Computed values

Pb3Mn2Se3Te2 (R-3m, No. 166) / PET-OMat-S (machine-learned potential) / shear modulus (Hill average): 19.08 GPa / Young's modulus (Hill average): 50.38 GPa / elastic constant C11: 62.10 GPa / elastic constant C12: 34.20 GPa / elastic constant C13: 38.42 GPa / elastic constant C33: 78.51 GPa
GdOH (P4/nmm) / SevenNet-0 (machine-learned potential) / shear modulus (Hill average): 60.93 GPa / Young's modulus (Hill average): 158.9 GPa / elastic constant C11: 255.3 GPa / elastic constant C12: 110.5 GPa / elastic constant C13: 88.76 GPa / elastic constant C33: 165.0 GPa
RhGaF6 (R-3, No. 148) / PET-MAD-S 1.6+D3(BJ) (machine-learned potential) / shear modulus (Hill average): 42.62 GPa / Young's modulus (Hill average): 103.2 GPa / elastic constant C11: 104.3 GPa / elastic constant C12: 10.02 GPa / elastic constant C13: 50.76 GPa / elastic constant C33: 127.1 GPa
Al2Co4OsCr (R-3m, No. 166) / PET-OMat-S (machine-learned potential) / shear modulus (Hill average): 79.53 GPa / Young's modulus (Hill average): 212.1 GPa / elastic constant C11: 358.1 GPa / elastic constant C12: 156.3 GPa / elastic constant C13: 117.8 GPa / elastic constant C33: 411.8 GPa
ordered Ga0.4Al0.6P (C2, No. 5) / GGA-PBEsol / shear modulus (Hill average): 48.38 GPa / Young's modulus (Hill average): 122.3 GPa / Poisson's ratio (Hill average): 0.264 / Vickers hardness (empirical estimate): 7.306 GPa / longitudinal speed of sound in a polycrystal: 7.010 km/s
MgAg2SiTe4 (I-42m) / PET-OMat-S+D3(BJ) (machine-learned potential) / shear modulus (Hill average): 13.47 GPa / Young's modulus (Hill average): 36.71 GPa / elastic constant C11: 55.10 GPa / elastic constant C12: 40.43 GPa / elastic constant C13: 37.64 GPa / elastic constant C33: 58.26 GPa
ordered Ga0.2Al0.8P0.2As0.8 (Imm2, No. 44) / MACE-MPA-0 (machine-learned potential) / shear modulus (Hill average): 36.77 GPa / Young's modulus (Hill average): 96.01 GPa / Poisson's ratio (Hill average): 0.305 / Vickers hardness (empirical estimate): 5.552 GPa / longitudinal speed of sound in a polycrystal: 5.964 km/s / transverse speed of sound in a polycrystal: 3.157 km/s
AuK2Br4 (P4/mmm, No. 123) / GGA-PBEsol / shear modulus (Hill average): 6.66 GPa / Young's modulus (Hill average): 17.00 GPa / elastic constant C11: 25.42 GPa / elastic constant C12: 9.80 GPa / elastic constant C13: 6.14 GPa / elastic constant C33: 20.23 GPa
ordered Mg0.5Cd0.5Al2O4 (F-43m, No. 216) / GGA-PBEsol / shear modulus (Hill average): 81.52 GPa / Young's modulus (Hill average): 213.9 GPa / highest zone-centre vibration of the computed cell: 808.9 cm⁻¹ / energy of mixing from CdAl2O4 and MgAl2O4 in the Fd-3m structure: 15.29 meV/atom / Poisson's ratio (Hill average): 0.312 / longitudinal speed of sound in a polycrystal: 8.247 km/s
CuRb5Sb2 (R-3m, No. 166) / PET-OMat-S+D3(BJ) (machine-learned potential) / shear modulus (Hill average): 6.74 GPa / Young's modulus (Hill average): 17.62 GPa / elastic constant C11: 30.04 GPa / elastic constant C12: 12.95 GPa / elastic constant C13: 3.55 GPa / elastic constant C33: 37.25 GPa
ordered Al0.5Ga0.5Se (Cm, No. 8) / PET-OMat-S+D3(BJ) (machine-learned potential) / shear modulus (Hill average): 15.31 GPa / Young's modulus (Hill average): 38.24 GPa / Poisson's ratio (Hill average): 0.249
Ba2AuAs (R-3m) / BEEF-vdW / shear modulus (Hill average): 12.67 GPa / Young's modulus (Hill average): 31.89 GPa / energy relative to the Fm-3m structure: 7.96 meV/atom / Poisson's ratio (Hill average): 0.258 / longitudinal speed of sound in a polycrystal: 2.614 km/s
Sn6SSe4Te (P3m1) / PET-OMat-S (machine-learned potential) / shear modulus (Hill average): 12.34 GPa / Young's modulus (Hill average): 32.73 GPa / elastic constant C11: 66.18 GPa / elastic constant C12: 21.46 GPa / elastic constant C13: 24.61 GPa / elastic constant C33: 30.26 GPa
ordered Sn0.5Ge1.5Pb3 (I-4m2, No. 119) / PET-OMAD-S (machine-learned potential) / shear modulus (Hill average): 12.90 GPa / Young's modulus (Hill average): 34.58 GPa / elastic constant C11: 55.09 GPa / elastic constant C12: 22.57 GPa / elastic constant C13: 30.34 GPa / elastic constant C33: 47.96 GPa
In3PdLa (I4mm, No. 107) / MACE-MPA-0 (machine-learned potential) / shear modulus (Hill average): 16.65 GPa / Young's modulus (Hill average): 45.91 GPa / elastic constant C11: 80.40 GPa / elastic constant C12: 43.94 GPa / elastic constant C13: 61.54 GPa / elastic constant C33: 78.10 GPa
GaNaGeO4 (I-4, No. 82) / LDA (remark: doubtful: it relaxed to a cell whose proportions differ from the given one's by over 8%) / shear modulus (Hill average): 20.00 GPa / Young's modulus (Hill average): 52.24 GPa / elastic constant C11: 104.2 GPa / elastic constant C12: 38.08 GPa / elastic constant C13: 38.93 GPa / elastic constant C33: 37.02 GPa